DFT results

## orthorhombic BaYCuTe3 (space group Cmcm)
r2SCAN results
binding energy Eb of the Frohlich hole polaron: 19 meV
electron polaron binding energy (Fröhlich model): 22 meV

## trigonal Mg4Nb2O9 (space group P-3c1)
r2SCAN results
binding energy Eb of the Frohlich hole polaron: 338 meV
electron polaron binding energy (Fröhlich model): 260 meV

## trigonal ordered MoSe1.5S0.5 (space group P3m1)
r2SCAN results
binding energy Eb of the Frohlich hole polaron: 1 meV
electron polaron binding energy (Fröhlich model): 1 meV

## tetragonal CdSiP2 (cadmium silicon phosphide) (space group I-42d)
r2SCAN results
binding energy Eb of the Frohlich hole polaron: 10 meV
electron polaron binding energy (Fröhlich model): 10 meV